First-principles data

Q: What does PET-OMat-S (machine-learned potential) give for CsKCd2P2 (space group C2/m)?
A: The unit cell volume is 375.7 Å³ and the number of formula units Z is 2.

Task: estimate the r2SCAN result for ThTc (space group Cmcm).
Answer: unit cell volume (Z = 4) 184.7 Å³

Q: What does PBE give for Li3CoF6 (space group R-3)?
A: The conventional cell volume (hexagonal axes) is 623.0 Å³ and the number of formula units Z is 6.

Q: What does r²SCAN+rVV10 give for La2CuTcO6 (space group P21/c)?
A: The cell volume V is 249.2 Å³, the number of formula units Z is 2 and the volume per atom is 12.46 Å³.

Q: What does PBEsol give for TiSnS (space group P3m1)?
A: The unit-cell volume is 56.91 Å³ and the number of formula units Z is 1.

Task: estimate the HSE06+D3 result for zinc-blende CdTe.
Answer: unit cell volume 267.9 Å³ and number of atoms in the cell 8

Task: estimate the r²SCAN+rVV10 result for Mg2BeTe3 (space group Cmc21).
Answer: unit cell volume 704.2 Å³, number of atoms in the cell 24 and volume per atom 29.34 Å³

Q: What does PET-OMat-S (machine-learned potential) give for Co2NiAl (space group Pmmm)?
A: The unit cell volume is 45.46 Å³, the number of atoms in the cell is 4 and the volume per atom is 11.37 Å³.

Q: What does r²SCAN+D4 give for CuNbCl6 (space group P1)?
A: The unit cell volume (8 atoms) is 191.7 Å³.

Q: What does PET-MAD-S 1.6 (machine-learned potential) give for ordered Si0.5Ge0.5 (space group Pmma)?
A: The volume of the conventional unit cell (8 atoms) is 171.5 Å³.

Q: What does SCAN give for rock-salt CaTe (space group Fm-3m)?
A: The unit cell volume (Z = 4) is 258.5 Å³ and the volume per atom is 32.31 Å³.

Q: What does r2SCAN give for La2Y2OsI4 (space group C2/c)?
A: The unit-cell volume (36 atoms) is 1354 Å³.

Task: estimate the PBEsol result for PdNi6Al (space group P4/mmm).
Answer: unit cell volume 89.68 Å³ and number of atoms in the cell 8

Task: estimate the r²SCAN+rVV10 result for CuCdCl3 (space group R-3c).
Answer: volume of the conventional unit cell (hexagonal axes, Z = 6) 663.9 Å³

Q: What does r²SCAN+rVV10 give for Ba2SrAs4 (space group Fdd2)?
A: The volume of the unit cell is 1757 Å³, the number of atoms in the cell is 56 and the volume per atom is 31.37 Å³.

Task: estimate the r2SCAN result for ThPd5 (space group Cmmm).
Answer: volume of the conventional unit cell 207.2 Å³ and number of atoms in the cell 12

Task: estimate the PET-OMat-S (machine-learned potential) result for TaNbAsP (space group Imm2).
Answer: volume of the conventional unit cell 135.0 Å³ and number of formula units Z 2

Q: What does PBEsol give for In2Al2P3Sb (space group R3m)?
A: The unit cell volume (hexagonal axes) is 594.2 Å³ and the number of formula units Z is 3.

Task: estimate the r2SCAN result for MgYPdRh (space group F-43m).
Answer: conventional cell volume (Z = 4) 290.1 Å³

Q: What does PET-OMat-S (machine-learned potential) give for CoNiAl2 (space group P4/mmm)?
A: The conventional cell volume (Z = 1) is 47.36 Å³.

Task: estimate the r2SCAN result for Cr2GaGe (space group P4/mmm).
Answer: unit-cell volume 61.24 Å³ and number of atoms in the cell 4

Task: estimate the HSEsol result for Mg2Ru2P (space group P4/mbm).
Answer: unit cell volume (10 atoms) 151.5 Å³ and volume per atom 15.15 Å³

Q: What does r2SCAN give for Mg2La3YO8 (space group Amm2)?
A: The cell volume V (Z = 2) is 368.0 Å³.

Q: What does PET-OMat-S+D3(BJ) (machine-learned potential) give for Bi2OS2 (space group P4/nmm)?
A: The unit cell volume (10 atoms) is 216.2 Å³.